Simulation summary

IrCoGa2 [P4/mmm] was studied in r2SCAN+rVV10, where its cell volume (4 atoms) equals 50.59 Å³. CoMg₂Se₃ [No. 25] was studied in r2SCAN+rVV10, where its volume of the conventional unit cell equals 1472 Å³ and its number of formula units Z equals 12. Pd₃Ta [No. 166] was studied in SevenNet-0 (machine-learned potential), where its cell volume (hexagonal axes) equals 187.3 Å³, its number of formula units Z equals 3 and its volume per atom equals 15.61 Å³. antiperovskite NSbSr₃ was studied in GAM, where its cell volume V (5 atoms) equals 147.6 Å³. Within DFT (LDA), PtPdNi2Si2 [P4mm] is found to have a cell volume (Z = 1) of 73.49 Å³. Within DFT (r2SCAN), AlHTiZr₂ [No. 123] is found to have a volume of the unit cell of 79.60 Å³ and a number of formula units Z of 1. Within DFT (r2SCAN), CdZnGe2O6 [C2/c] is found to have a volume of the unit cell of 476.4 Å³ and a number of formula units Z of 4. Cu₂GeSiSr₂ [No. 99] was studied in DFT-PBEsol, where its volume of the unit cell equals 128.0 Å³ and its number of formula units Z equals 1. beta-BeO was studied in DFT (r2SCAN), where its conventional cell volume equals 57.12 Å³, its number of formula units Z equals 4 and its volume per atom equals 7.141 Å³. Within hybrid DFT (HSE06), CuNi₂Ru₂ [No. 164] is found to have a cell volume V (Z = 1) of 60.72 Å³. Within rev-vdW-DF2, GeTi₂Zn [No. 139] is found to have a unit-cell volume (8 atoms) of 121.8 Å³. Within r2SCAN+D3(BJ)-ATM, SrAg2Ga [R-3m] is found to have a unit-cell volume (hexagonal axes) of 287.6 Å³, a number of formula units Z of 3 and a volume per atom of 23.96 Å³. Pb₄SSe₂Te [No. 65] was studied in GFN1-xTB (tight binding), where its cell volume equals 418.2 Å³ and its number of formula units Z equals 2. Within PBE+D3(BJ), In2SbBi [P4mm] is found to have a unit cell volume of 113.5 Å³ and a number of atoms in the cell of 4. HgNaSbSe₄ [No. 82] was studied in DFT-PBEsol, where its volume of the unit cell (14 atoms) equals 448.8 Å³. Within DFT (r2SCAN), Lu₁₅O₆₄V₁₆Y [No. 119] is found to have a unit-cell volume (Z = 2) of 2454 Å³ and a volume per atom of 12.78 Å³. Within DFT-PBE, Al₃Hf [No. 69] is found to have a cell volume V (32 atoms) of 550.0 Å³. Within PET-OMAD-S (machine-learned potential), V2O3 [R-3m] is found to have a conventional cell volume (hexagonal axes, 15 atoms) of 270.6 Å³. Cl₈MnTl₂U [No. 10] was studied in r2SCAN+U+rVV10, where its cell volume equals 361.6 Å³, its number of formula units Z equals 1 and its volume per atom equals 30.13 Å³. Within r2SCAN+rVV10, AgGaS2 [R-3m] is found to have a unit cell volume (hexagonal axes, Z = 3) of 241.0 Å³. ScHf3Zr [Cm] was studied in DFT (r2SCAN), where its unit cell volume equals 228.5 Å³, its number of formula units Z equals 2 and its volume per atom equals 22.85 Å³. FeLiTe₂ [No. 122] was studied in r2SCAN+rVV10, where its cell volume equals 460.6 Å³, its number of atoms in the cell equals 16 and its volume per atom equals 28.79 Å³. AlAsGaP [No. 160] was studied in GFN1-xTB (tight binding), where its unit cell volume (hexagonal axes) equals 266.4 Å³ and its number of atoms in the cell equals 12. Within DFT-PBEsol, In4AsN3 [P-43m] is found to have a cell volume (8 atoms) of 145.7 Å³.